First-principles data

formula  space group  functional  remark  result
Mn3Al2Ge  #65  r²SCAN  metallic, and in good metals electrons carry most of the heat  electronic thermal conductivity at 300 K from the Wiedemann–Franz law (PBEsol) 17 W/mK; Pugh ratio (K/G) 1.32; longitudinal elastic wave velocity (v_l) 5.98 km s⁻¹; transverse sound velocity 3.67 km s⁻¹; average acoustic velocity 4.05 km s⁻¹; Debye temperature 502 K; theoretical minimum κ_L 1.3 W/mK
ScPtIn5  #123  r²SCAN  -  imaginary dielectric function ε_2 (interband only) at 3 eV 17; imaginary dielectric function ε_2 (interband only) at 5 eV 5.1